DFT results

CuTl₃P₂Te₂ (space group P-4m2, no. 115)
functional: PET-OMat-S+D3(BJ) (machine-learned potential)
cell volume V (Z = 1): 233.6 Å³

Ti₄PbSn (space group P-6m2, no. 187)
functional: vdW-DF3-opt1
cell volume V: 109.4 Å³
number of atoms in the cell: 6

Au₂NiSn (space group P4/mmm, no. 123)
functional: SevenNet-l3i5 (machine-learned potential)
cell volume V: 69.89 Å³
number of atoms in the cell: 4

Ag3Cu7 (space group P4/mmm)
functional: PBEsol
cell volume V (Z = 1): 129.5 Å³
volume per atom: 12.95 Å³

Au₂MgZnAs₂ (space group P-4m2, no. 115)
functional: PET-OMat-S (machine-learned potential)
remark: doubtful: it relaxed to a cell whose proportions differ from the given one's by over 8%
cell volume V: 123.3 Å³
number of formula units Z: 1
volume per atom: 20.55 Å³

InAlBP₃ (space group Cm, no. 8)
functional: PBEsol
cell volume V (12 atoms): 220.7 Å³
volume per atom: 18.39 Å³

MnPdF₄ (space group I-4m2, no. 119)
functional: r²SCAN+U
cell volume V (Z = 2): 178.9 Å³

YNiTe (space group P4/nmm, no. 129)
functional: PBE
cell volume V (Z = 2): 124.0 Å³

Ag₈Ga (space group I4/mmm, no. 139)
functional: r²SCAN+SOC
cell volume V (18 atoms): 307.9 Å³
volume per atom: 17.10 Å³

K2Pb2AsSb (space group P3m1)
functional: PBEsol
cell volume V: 209.4 Å³
number of formula units Z: 1

ST12 germanium
functional: PET-OMAD-S (machine-learned potential)
cell volume V: 242.9 Å³
number of atoms in the cell: 12

TiGaSi (space group Cmcm, no. 63)
functional: r²SCAN
cell volume V: 179.5 Å³
number of atoms in the cell: 12

SrLaMgSbO₆ (space group P2₁, no. 4)
functional: r²SCAN
cell volume V (20 atoms): 253.4 Å³

Ag₃Zn₈Ga₂ (space group R-3m, no. 166)
functional: r²SCAN
cell volume V (hexagonal axes, 39 atoms): 629.8 Å³
volume per atom: 16.15 Å³

LiCuInF₆ (space group P4₂nm, no. 102)
functional: r²SCAN
cell volume V: 211.3 Å³
number of atoms in the cell: 18

rock-salt PbTe (space group Fm-3m)
functional: r²SCANh
cell volume V: 277.5 Å³
number of formula units Z: 4

PbCuAsO4 (space group P-1)
functional: r²SCAN
cell volume V (Z = 2): 214.8 Å³

ordered Hf₀.₂₅Zr₀.₂₅Ti₀.₅O₂ (space group P-4m2, no. 115)
functional: PET-OMAD-S (machine-learned potential)
cell volume V: 151.8 Å³
number of atoms in the cell: 12

GaMn (space group Pm-3m, no. 221)
functional: PBE
remark: not the ground state
cell volume V (Z = 1): 28.44 Å³

ordered Zr₀.₅Ti₀.₅O₂ (space group Cmmm, no. 65)
functional: PBEsol
cell volume V: 138.1 Å³
number of atoms in the cell: 12

SnSi₃Ge₃C (space group Cm, no. 8)
functional: BEEF-vdW
cell volume V (16 atoms): 324.6 Å³

Ga₂Al₄N₃As₃ (space group Cm, no. 8)
functional: MACE-MPA-0 (machine-learned potential)
remark: doubtful: it relaxed to a cell whose proportions differ from the given one's by over 8%
cell volume V (Z = 2): 389.7 Å³

β-As2Te3 (space group R-3m)
functional: MACE-MPA-0+D3(BJ) (machine-learned potential)
cell volume V (hexagonal axes): 401.6 Å³
number of atoms in the cell: 15

Zr₂CoNiPb₂ (space group P-4m2, no. 115)
functional: PBEsol
cell volume V: 116.9 Å³
number of atoms in the cell: 6
volume per atom: 19.48 Å³